First-principles data

Li3Ni4Ge4 (I-43m) by r²SCAN → ε′(633 nm) 5.6, Im(ε) at 633 nm 14
CsRb2Pb2F7 (C2/m) by r²SCAN with spin–orbit coupling → SOC-induced valence-band spin splitting 0.00 meV, valence-band linear Rashba/Dresselhaus spin-splitting coefficient 0.00 eV Å, magnitude of the conduction-band spin splitting 0.00 meV, k-linear conduction-band spin-splitting coefficient 0.00 eV Å
HoB12 (Fm-3m) by r²SCAN → free-carrier plasma frequency 5.4 eV, rms electron speed at EF 1.11 ×10⁶ m/s, ħω_ln 40 meV, α²F(ω)/ω-weighted RMS phonon energy 61 meV, product λ⟨ω²⟩ of electron-phonon coupling strength and mean-square phonon energy 1100 meV², energy below which phonons contribute 50% of the EPC constant λ 41 meV
GdRh4B4 (P42/nmc) by r²SCAN → nearest-neighbour spacing d(B–B) 1.81 angstrom, distance between the nearest rhodium and boron atoms 2.20 angstrom, distance between the nearest gadolinium and rhodium atoms 2.96 angstrom
Ta2CoAl3 (P63/mmc), neutral V_Al, 36 atoms/cell by optPBE-vdW → DOS within ~0.4 eV of EF 0.785 states/eV per atom
ZnO (P3m1), at 300 K by r²SCAN → phonon thermal conductivity along the a axis 39 W m⁻¹ K⁻¹, phonon thermal conductivity along b 39 W m⁻¹ K⁻¹, lattice thermal conductivity κl in the c direction 41 W m⁻¹ K⁻¹; vs measured: ZnO (P63mc): thermal conductivity = 54 W/(m K) (single crystal, along c, 300 K); ZnO (wurtzite, P63mc): thermal conductivity = 60 W/(m K) (in the basal plane)
NaCuF4 (P21/c) by r²SCAN with spin–orbit coupling → SOC-induced valence-band spin splitting 0.00 meV, valence-band linear Rashba/Dresselhaus spin-splitting coefficient 0.00 eV Å, magnitude of the conduction-band spin splitting 0.00 meV, k-linear conduction-band spin-splitting coefficient 0.00 eV Å
Zr5AlPb2 (I4/mcm), (110) slab, top layer 2 Zr, then Pb by r²SCAN → WF 3.60 eV
SrMg2As2 (P-3m1) by r²SCAN+rVV10 → main component Vzz of the EFG tensor at Sr -0.91 ×10²¹ V/m², ηQ(Sr) 0.00, unsigned quadrupole coupling constant (QCC) of Sr 6.73 MHz, highest zero-field quadrupole resonance frequency of the Sr nuclei 1.12 MHz, main component Vzz of the EFG tensor at Mg 0.159 ×10²¹ V/m², ηQ(Mg) 0.00
Ba2Ho(BO3)2Cl (P21/m), Mg on Ho's site by r²SCAN with HSE06 band edges (remark: further charges may be stable) → non-4f unpaired-electron count for net charge 0 1, non-4f unpaired-electron count for net charge -1 0.00
AgBO2 (I-42d) by r²SCAN → maximum thickness-shear-mode (TSM) coupling coefficient k² 0.2 %, thin-film piezo coefficient e31f (max.) 0.17 C/m2, maximum thin-film energy harvesting figure of merit 0.25 GPa
CuGe12Si16P3 (P1) by r²SCAN → modulus of elasticity in shear 62 GPa, tensile modulus 149 GPa
SnIrS4 (P2/m) by r²SCAN+rVV10 (remark: metallic, and in good metals electrons carry most of the heat) → Pugh ratio (K/G) 2.41, vl 3.78 km s⁻¹, vt 1.95 km s⁻¹, average sound speed v_avg 2.19 km s⁻¹, Debye temperature θD 238 K, minimal lattice thermal conductivity (k_min) 0.57 W m⁻¹ K⁻¹
InB3NP3 (Pm) by r²SCAN → distance from nitrogen to the closest atom in its first coordination shell 1.498 angstrom, distance from nitrogen to the furthest atom in its first coordination sphere 1.513 angstrom
Hf2VS3Se3 (Cm), ultrathin sheet, 2 ML by LDA → WF 5.95 eV
Cu2Al3 (P-3m1), (0001) slab, top layer Al, then Cu by r²SCAN → isotropic surface stress f (tensile positive) 1.4 N/m
ZrNiPtZn (I-4m2) by r²SCAN → fractional change in magnetic moment per fractional change in volume 8.66, B 164 GPa
La6Al3GaGe2 (C2) by r²SCAN → crystallographic density Dx 5.515 g/cm³, avg. NN distance rNN 2.929 angstrom, a-axis lattice constant 9.581 angstrom, lattice parameter b 11.69 angstrom, c 6.245 angstrom, angle between the a and c axes of the conventional cell 103.4 °
AgZn2GaSe4 (I-42m), temperature: 300, mass of: Ag, mass: 65.4 by Boltzmann equation in the hybrid HSE06, with Ag's mass set to 65.4 → coherence fraction κC/κL at 300 K (HSE06 phonon BTE, one element's mass changed) 2.82 %, four-phonon scattering fraction for heat-carrying phonons at 300 K (BTE, HSE06, one element's mass changed) 19.3 %, MFP above which phonons carry half of the heat at 300 K (HSE06 Boltzmann transport, mass of one element altered) 94.2 nm, a-axis phonon thermal conductivity κph at T = 300 K from HSE06 Boltzmann transport with one element's mass artificially changed 4.72 W m⁻¹ K⁻¹, b-axis lattice thermal conductivity κ_lat at 300 K with mass substitution on one element (HSE06, phonon BTE) 4.72 W m⁻¹ K⁻¹, HSE06 phonon thermal conductivity in the c direction at 300 K from the Boltzmann transport equation with the mass of one atomic species changed 4.68 W m⁻¹ K⁻¹
La3GaHf5Se3S10 (C2/m) by PBEsol → ΔEf -1.71 eV per atom
Cs4NiAs2 (R-3m) by r²SCAN+rVV10 → energy above the ground-state hull 20 meV/atom, cohesive energy 2.47 eV per atom, crystallographic density Dx 4.10 g/cm³
CsRb2AlBi2 (Ibam) by r²SCAN shifted to the HSE06 gap with spin–orbit coupling → RI at 589 nm (along a) 3.26, RI at 589 nm (along b) 2.84, refractive index for 589 nm light polarised parallel to the c-axis 3.45
K2Sb2TeSe3 (P1) by r²SCAN+rVV10 → distance between the nearest antimony and selenium atoms 2.57 angstrom, distance between the nearest antimony and tellurium atoms 2.81 angstrom, distance between the nearest potassium and selenium atoms 3.25 angstrom
PdSi2 (Fm-3m) by LDA → lowest zone-center optical phonon frequency (negative if imaginary) 251.8 1/cm
cubic ZnIn2S4 (Fd-3m), temperature: 900, bands: hse06, carriers: holes, doping: 19 by strained cells' levels (r²SCAN, without spin-orbit coupling) → hole deformation potential 1.1 eV
Rb2ZnP2Se6 (P-1), Sb_Se (site 5 of 6), 1-in-24 replacement by HSE06 → calculated HOMO-LUMO energy gap ΔEHL 1.363 eV, total magnetic moment per cell 1 Bohr magnetons, largest local magnetic moment (spin contribution) 0.331 Bohr magnetons
RbZn2Sb2 (P-3m1) by the Boltzmann equation for a metal (on r²SCAN's electron-phonon coupling, with PBEsol's spin-orbit correction) → r2SCAN electron mean free path at 300 K, including any spin-orbit correction 4.9 nm, phonon contribution to the electrical resistivity at 300 K at the r2SCAN level, with any spin-orbit coupling (SOC) correction included 63.02 μΩ·cm, 300 K resistivity of 8-nm-wide square nanowires from r2SCAN, corrected for spin-orbit interaction where applicable 56.7 μΩ·cm, electron Drude lifetime τD at T = 300 K from r2SCAN, with spin–orbit correction if any 8.5 fs, ratio of the largest to the smallest principal resistivity 57.94, lowest principal resistivity ρ_min at 300 K (phonon scattering only) 42.38 μΩ·cm
Sc2Ge2O7 (P21/c) by r²SCAN → work of adhesion Wad on Ag(001) (r2SCAN) 0.28 J m-2, interfacial energy with Ag(001) (r2SCAN) 1.74 J m-2, r2SCAN wetting ratio with Ag(001) 0.14
Ag2In2SeS3 (C2), Sn_In, at the defect's most favorable μ limit by r²SCAN+rVV10 with HSE06 band edges (remark: further charges may be stable) → defect formation energy of the +1 charge state for EF at the valence band edge -0.37 eV, defect formation energy of the -1 charge state for EF at the valence band edge 2.44 eV
SrCaGa (Pnma) by r²SCAN → density of states at the Fermi level 0.67 per eV per atom
TlYSnBr6 (P-31c) by r²SCAN+rVV10 → mean atomic volume 36.4 Å³/atom
Zr2AlSn (P21/m) by r²SCAN → Bader volume averaged over Zr sites 17.6 Å^3, Bader volume averaged over Al sites 19.9 Å^3, Bader volume averaged over Sn sites 30.5 Å^3